r2SCAN run on chalcopyrite AgGaS2 (remark: no self-trapped carrier was found) finished: self-trapped hole (STH) binding energy = 0.00 eV
r2SCAN run on chalcopyrite MgSiP2 (remark: no self-trapped carrier was found) finished: self-trapped hole (STH) binding energy = 0.00 eV
r2SCAN run on CdZn3O4 (Pmn21) (remark: no self-trapped carrier was found) finished: self-trapped hole (STH) binding energy = 0.00 eV
r²SCAN+rVV10 run on BiAl(BO3)2 (R-3, #148) finished: self-trapped hole (STH) binding energy = 0.45 eV, separation between the STH level and the top of the valence band = 1.31 eV
r2SCAN run on Sn3NbOF11 (P1, #1) finished: self-trapped hole (STH) binding energy = 1.43 eV, separation between the STH level and the top of the valence band = 3.23 eV